[Boltzmann equation in r²SCAN+U] CdMnSnO4 (Imma, #74): wave-like tunneling fraction of the lattice thermal conductivity at 300 K from the Boltzmann transport equation with r2SCAN+U = 3.00 %, mean fractional linewidth ⟨Γ/ω⟩ at T = 300 K from the r2SCAN+U phonon Boltzmann equation = 1.90 %
[Boltzmann equation in r²SCAN+U] CuMg2V2O8 (P21/c, #14): wave-like tunneling fraction of the lattice thermal conductivity at 300 K from the Boltzmann transport equation with r2SCAN+U = 7.58 %, average frequency-normalised phonon broadening at 300 K at the r2SCAN+U level = 1.6 %